Computed values

crystal & space group & functional & result \\
\hline
C2 N2 Nb1 Ti3 & No. 99 & DFT-r2SCAN & unit-cell volume 81.11 Å³; number of atoms in the cell 8 \\
BeInAlS4 & I-4 & mBEEF & unit-cell volume (Z = 2) 297.0 Å³; volume per atom 21.21 Å³ \\
Pb3 Sn1 Te4 & No. 65 & GFN1-xTB (tight binding) & unit-cell volume 461.2 Å³; number of atoms in the cell 16; volume per atom 28.83 Å³ \\
Nb1 O5 Sc2 & No. 14 & DFT-r2SCAN & unit-cell volume 747.5 Å³; number of formula units Z 8; volume per atom 11.68 Å³ \\
CoCu3 & Cmmm & MACE-MPA-0 (machine-learned potential) & unit-cell volume (8 atoms) 93.61 Å³ \\
Hf2 S8 Ti1 V1 & No. 164 & r²SCAN+D3(BJ) & unit-cell volume (Z = 1) 243.8 Å³ \\
SnSi3 & Pmma & GFN1-xTB (tight binding) & unit-cell volume 194.4 Å³; number of formula units Z 2 \\
CuInSnGeAs4 & Pc & DFT-r2SCAN & unit-cell volume (16 atoms) 397.3 Å³ \\